r2SCAN+D3 gives In2Na2SiS6 (space group Cc, No. 9) an enthalpy of formation of -1.03 eV atom⁻¹.
HSE06 gives Ba4N2FI (space group R-3m, No. 166) a lowest q = 0 optical phonon frequency ν_opt (minus sign if imaginary) of 24.20 cm-1.
r2SCAN+SOC predicts that electrons in ZrS2 (space group P63mc) (remark: The undoped crystal's own electrons and holes change the coefficient by 10 μV/K or more up to 10¹⁸ per cm³ at 900 K, and the second set's often at heavier doping and lower temperature too. Those values hang on the gap, and on giving electrons and holes the same relaxation time. r2SCAN usually makes a gap too narrow. HSE06 gives these bands a gap of 1.77 eV) has a thermoelectric power (TEP) at 900 K with doping of 1e+18 per cubic centimetre of -743 uV/K, a thermoelectric power (TEP) at 900 K with doping of 1e+19 per cubic centimetre of -587 uV/K, a thermoelectric power (TEP) at 900 K with doping of 1e+20 per cubic centimetre of -389 uV/K and a thermoelectric power (TEP) at 900 K with doping of 1e+21 per cubic centimetre of -193 uV/K.
r2SCAN predicts that Ba12Cl5F19 (space group P-62m, No. 189) has a maximum e33 over all directions of 0.08 C/m², a longitudinal d_max of 1.8 pC/N, a maximum shear piezoelectric coefficient d of 3.6 pC/N, a hydrostatic piezoelectric strain coefficient (magnitude) of 0.0 pC/N, a longitudinal g_max of 21.9 mV m/N and a largest squared electromechanical coupling coefficient for thickness vibration of 0.1 %.
r2SCAN predicts that α-CrHgO4 has a volume per atom of 14.4 Å^3/atom.
r2SCAN+rVV10 predicts that C10H12Cl4CoN2 (space group P-1) has a DOS effective mass md* of the conduction band of 7.1 m0, an effective DOS Nc (T = 300 K) of 4.7e+20 per cm³, an energy distance to the next-lowest conduction band with the same spin orientation of 0.03 eV, a separation between the spin-up and spin-down conduction band minima of 0.01 eV, a density of states effective mass of holes of 17 m0 and a valence band effective density of states Nv at 300 K of 1.7e+21 per cm³.
r2SCAN predicts that the (30-31) surface of Ni3Sn-type La3Al (space group P63/mmc) has an E_surf of 0.85 J m-2.
r2SCAN+rVV10 with HSE06 band edges predicts that nitrogen substituting for selenium in Na3SiSe4 (space group P21/c, No. 14) (4e Wyckoff site, (x, y, z) = (0.48, 0.15, 0.22)) has a free-to-bound emission linewidth at 300 K (electron capture in charge state 0) of 0.53 eV.
rVV10 predicts that C4OS5 (space group Pc) has a hole conductivity effective mass (directional harmonic mean) of 1.911 m0.
r2SCAN+U gives PuKRb2F6 (space group C2/m, No. 12) an enthalpy of formation of -3.42 eV atom⁻¹.
r2SCAN gives InAlAs2(001) covered by V3Pt an energy per unit interface area of 1.10 J m-2.
r2SCAN+U, at 0 K, by one route gives InMoO3 (space group R3c) a Ps of 72.3 μC/cm².
r2SCAN predicts that the Se 3d core level of Zn4CdTe4Se (space group Imm2, No. 44) (reference: 2H-NbSe2, in space group 194) has a binding energy relative to the valence band maximum of 53.70 eV, a XPS chemical shift of 0.60 eV, an initial-state core-level shift of -0.02 eV and a screening correction to the initial-state core-level shift of 0.62 eV.
r2SCAN+D3(BJ) gives a sheet of NiIrSe4 (space group C2/m, No. 12) (1-layer slab) an energy of cleavage of 0.71 J m-2.
r2SCAN predicts that Al4Ca3Si6 (space group P-3m1, No. 164) has a number of electrons in occupied 3p states per Al atom of 2.0, an aluminum 3p band centre (filled states only, Fermi level at zero) of -4.61 eV, a number of electrons in occupied 3p states per Si atom of 3.4 and a silicon 3p band centre (filled states only, Fermi level at zero) of -2.98 eV.
r2SCAN predicts that Sr2NO6H3 (space group P-62m, No. 189) has a vibrational contribution to the free energy at 50 K of 130 meV/atom, a vibrational contribution to the free energy at 100 K of 128 meV/atom, a vibrational contribution to the free energy at 200 K of 118 meV/atom, a vibrational contribution to the free energy at 298 K of 100 meV/atom, a vibrational contribution to the free energy at 600 K of 16 meV/atom and a vibrational contribution to the free energy at 1000 K of -143 meV/atom.
r2SCAN+U predicts that a random alloy of Mg0.625Ni0.375O (space group Fm-3m, No. 225) has a mixing enthalpy ΔH_mix of -6.6 meV/atom, a regular-solution coefficient of the mixing energy of -0.056 eV per shared site, a D_calc of 4.79 g/cm3 and a volume in excess of the Vegard's law prediction of -0.1 %.
r2SCAN+rVV10 gives C10H8BiCl3N2 (space group P-1) a hole effective mass at 13° from the b axis of 5.4 m0, a m*h (17° off [11−1]) of 8.5 m0 and a m*h (26° off [1−11]) of 12 m0.
r2SCAN gives the (010) surface of La5PAs4 (space group Immm) (12.2 Å film) a surface ionisation energy of 3.81 eV.
r2SCAN predicts that Ta3TiCu3O11 (space group C2221, No. 20) has a net magnetic moment μ of 0.00 Bohr magnetons per atom.
r2SCAN predicts that Pt3IrSc4 (space group Pmmm, No. 47) has a closest Sc–Ir contact distance of 2.80 Å and a closest Sc–Pt contact distance of 2.81 Å.
MS2 gives CClP (space group I4mm) (at 1.5 GPa) a hole conductivity effective mass (directional harmonic mean) of 1.108 m0.
r2SCAN+SOC predicts that PtFe2Ge (space group P4/mmm, No. 123) has a magneto-crystalline anisotropy energy density K_MCA of 12.6 MJ/m³, an E_MAE of 2.1 meV per magnetic atom, a μ₀H_a of 26 T, a κ (magnetic hardness) of 3.23, a BH_max limit of 302 kJ/m³ and a spin contribution to the magnetization of 1.23 T.
r2SCAN predicts that Fe5LuP3 (space group Pnma, No. 62) has a mean net atomic charge of Lu from Bader analysis of 1.67 e, a mean net atomic charge of Fe from Bader analysis of 0.41 e and a mean net atomic charge of P from Bader analysis of -1.23 e.
r2SCAN gives Ca3PoO6 (space group R-3) a net magnetic moment μ of 0.00 Bohr magnetons per atom.
r2SCAN+rVV10 predicts that RuPbLi2Cl8 (space group P-1, No. 2) has an E_above_hull of 59 meV/atom, a cohesive energy Ec of 3.31 eV atom⁻¹, a D_calc of 3.54 g/cm3 and a formation energy per atom including spin-orbit coupling of -1.325 eV atom⁻¹.
PBEsol gives Ni3CoLa4O10 (space group P-1, No. 2) a volume per atom of 12.1 Å^3/atom.
r2SCAN gives Al7Hf (space group Fm-3m, No. 225) an electron-phonon coupling strength λ of 0.591 and an average distance an electron travels between collisions at 300 K of 7.254 nm.
r2SCAN with HSE06 band edges gives antisite scandium on the strontium sublattice in Sc2SrS4 (space group Pnma, No. 62) (remark: further charges may be stable) an emission linewidth at 300 K for hole capture by the 0 charge state of 0.34 eV.
r2SCAN predicts that Tl3RuBr2F6 (space group C2/m) has a N(EF) with SOC of 0.23 per eV per atom.
r2SCAN+D3(BJ)-ATM predicts that Ti4AgAl3 (space group I4/mmm) (on the lattice of Sc4AgAl3) has a density of electronic states g(E) within roughly 0.2 eV on either side of the Fermi level of 1.006 states/eV per atom.
PBEsol+DMFT gives Ta2Ir5Fe (space group Amm2) a maximum dynamically screened moment of a d shell in the paramagnetic state of 0.785 Bohr magnetons, a largest unscreened (instantaneous) d-shell local moment of 1.927 Bohr magnetons and a mass enhancement factor of 1.412.